First-principles data

At the GGA-PBE level, Li4AgCl5 (space group I4/mmm) shows a unit-cell volume of 372.2 Å³ and a number of formula units Z of 2.
According to GGA-PBEsol, the Ti-Ir-Cu compound Ti4IrCu3 (space group P4/mmm) has a unit-cell volume (8 atoms) of 113.0 Å³ and a volume per atom of 14.13 Å³.
According to PET-OMAD-S (machine-learned potential), HfGeSi4N8 (space group R3m) has a unit-cell volume (hexagonal axes, 42 atoms) of 395.8 Å³.
According to r²SCAN, the Yb-Pb compound YbPb (space group P4/mmm) has a unit-cell volume (2 atoms) of 56.62 Å³ and a volume per atom of 28.31 Å³.
According to LDA, SnSiGe2 (space group P-4m2) has a unit-cell volume (4 atoms) of 96.20 Å³.
At the GGA-PBEsol level, In4N2PAs (space group I-42m) shows a unit-cell volume (Z = 2) of 328.7 Å³.
According to r²SCAN, Al4SnSiSe2 (space group I-4) has a unit-cell volume (16 atoms) of 402.0 Å³.
At the GGA-PBE level, IrSi (iridium monosilicide) (space group P6_3/mmc) shows a unit-cell volume (4 atoms) of 60.96 Å³.
According to HSE, Cs3RbLi2P2 (space group Pm) has a unit-cell volume of 277.1 Å³, a number of atoms in the cell of 8 and a volume per atom of 34.64 Å³.
At the PET-MAD-S 1.6+D3(BJ) (machine-learned potential) level, Hg6ZnCdTe8 (space group P1) shows a unit-cell volume of 541.7 Å³ and a number of atoms in the cell of 16.
According to GFN1-xTB (tight binding), 2H-aluminum phosphide has a unit-cell volume (Z = 2) of 86.01 Å³ and a volume per atom of 21.50 Å³.
At the PBE+D3(BJ) level, TaSe2 (tantalum diselenide) (space group P6_3/mmc) shows a unit-cell volume (Z = 2) of 128.5 Å³.